Simulation summary

DD-r2SCANH with spin-orbit coupling run on NaGaTe2 (Pmc21) finished: computed E_gap = 1.60 eV